DFT results

r²SCAN+U predicts that Cu2(HF)2(HF2)F2 (C2/c) has a fully spin-polarised energy range at the top of the valence band of 2.10 eV and an onset of opposite-spin states above the bottom of the conduction band of 2.11 eV. r²SCAN+rVV10 gives CsNpSe2 (P6_3/mmc) a fully spin-polarised energy range at the top of the valence band of 1.85 eV and an onset of opposite-spin states above the bottom of the conduction band of 0.42 eV.